crystal, space group, theory, "κph,a (300 K, r2SCAN BTE) [W/(m·K)]", "lattice thermal conductivity along the b axis at room temperature (BTE, r2SCAN) [W/(m·K)]", c-axis lattice thermal conductivity at room temperature from the Boltzmann transport equation with r2SCAN [W/(m·K)], cutoff MFP giving half of the total lattice thermal conductivity at room temperature by the BTE with the r2SCAN meta-GGA [nm], "isotope-pure κph at room temperature, averaged over directions (BTE, r2SCAN) [W/(m·K)]", 4ph scattering rate Γ_4ph normalised by the total rate for heat-carrying modes at room temperature (BTE with r2SCAN force constants) [%]
zinc-blende magnesium sulfide, -, r²SCAN, 43.24, 43.24, 43.24, 65.6, 45.90, 11.8
Sc₂ZrO₅ (scandium zirconium oxide), "Pnma, orthorhombic", r²SCAN, 2.32, 2.78, 1.80, 3.1, 2.31, 11.6
MgAl2Te4, I-42m, r2SCAN+rVV10, 9.48, 9.48, 4.03, 50.9, 8.01, 10.0
Bi₄In₂S₉ (bismuth indium sulfide), "P3̄c1, trigonal", r2SCAN+rVV10, 1.22, 1.22, 1.43, 24.8, 1.29, 9.1